First-principles data

When CuFe2F8·2H2O [C2/c] is calculated with r²SCAN+U, the E_above_hull is 0.0 meV per atom and the calculated density is 3.28 g/cm³.
When the (001) surface of Pb2Bi2O4Se [I4/mmm] is calculated with r²SCAN+rVV10, the surface energy per unit area is 0.20 J/m2.
We ran HSE on holes in Rb3Er(PO4)2 [P-3m1] (remark: The holes are so heavy that they may hop rather than move in bands, which the calculation assumes) and found that its Seebeck coefficient at 900 K and a carrier concentration of 1e+18 cm⁻³ is 862 μV K⁻¹, its Seebeck coefficient at 900 K and a carrier concentration of 1e+19 cm⁻³ is 663 μV K⁻¹, its Seebeck coefficient at 900 K and a carrier concentration of 1e+20 cm⁻³ is 465 μV K⁻¹ and its Seebeck coefficient at 900 K and a carrier concentration of 1e+21 cm⁻³ is 265 μV K⁻¹.
When Ti<sub>6</sub>NiS<sub>2</sub> [#189] is calculated with r²SCAN, the d<sub>NN</sub>(Ti–Ni) is 2.39 Å and the d<sub>NN</sub>(Ti–S) is 2.53 Å.
When Y5Al3C4 [P4/mbm] is calculated with r²SCAN, the electron–phonon mass-enhancement parameter λ is 0.44, the Σλ_ν/λ for the three lowest phonon branches (ν = 1–3) is 6 %, the superconducting critical temperature T<sub>c</sub> is 0.92 K, the superconducting Tc from anisotropic theory is 1.2 K, the critical temperature T<sub>c</sub> estimated with McMillan's equation is 1.1 K and the superconducting transition temperature from the Allen–Dynes formula is 1.1 K.
We ran r²SCAN on LiFePb<sub>2</sub>O<sub>6</sub> [#87] and found that its reflectivity at 589 nm is 33.34 %, its real refractive index (589 nm) is 2.613, its imaginary part of the refractive index at 589 nm is 1.620, its real refractive index (193 nm) is 1.757 and its imaginary part of the refractive index at 193 nm is 1.390.
When trirutile Ta<sub>2</sub>VO<sub>6</sub> (100) (4.8 Å film) is calculated with r²SCAN (remark: not the ground state), the E<sub>vac</sub> − E<sub>CBM</sub> is 4.29 eV.
We ran r²SCAN on Hf<sub>2</sub>MnCo<sub>5</sub>B<sub>2</sub> [#127] and found that its net magnetic moment μ is 0.55 μB per atom.
We ran RPBE on YIr<sub>4</sub>B<sub>4</sub> (001) [#137] (remark: on (001), nearest to Ir and Y) and found that its DFT-RPBE energy of side-by-side CH<sub>4</sub> dissociation products is 0.35 eV.
We ran r²SCAN+rVV10 on Rb<sub>2</sub>Cu<sub>2</sub>Cl<sub>5</sub> [#46] and found that its magnetization is 0.033 T and its P(E<sub>F</sub>) is -81 %.
When La2TiZnAs2O2 [P-4m2] (-1.5% uniaxial strain along [100]) is calculated with PET-MAD-S 1.6 (machine-learned potential), the average volume per atom is 19.0 A^3/atom.
We ran r²SCAN on orthorhombic NiGe [#62] and found that its average energy of a set of vacancies is 1.25 eV.